First-principles data

| Compound | Space group | Case | Functional | Remark | Result |
|---|---|---|---|---|---|
| tetragonal MgIn6Ga | No. 123 | - | r²SCAN | - | width of the hyperbolic region 0.00 eV; mean imaginary part of the interband dielectric function from 800 to 2500 nm 101 |
| trigonal Rb2LiIrI6 | No. 164 | - | GGA-PBEsol | - | ⟨ε∞⟩ 4.246; orientationally averaged refractive index in the long-wavelength limit 2.061 |
| triclinic TlCu5V3O13 | No. 2 | - | Boltzmann equation in r²SCAN+U | without scattering by spins | κ_lat anisotropy ratio (max/min) at 300 K from BTE calculations using r2SCAN with a Hubbard U correction 2.02; r2SCAN+U BTE phonon thermal conductivity κph in the direction of poorest heat conduction at 300 K 0.76 W m⁻¹ K⁻¹; mean phonon thermal conductivity κph at 300 K calculated using r2SCAN with a Hubbard U correction 1.16 W m⁻¹ K⁻¹ |
| Mg2Ga2S5 | - | sheet, two layers, parallel, S over S | rVV10 | - | interlayer binding energy Eb of the two sheets 0.205 J/m² |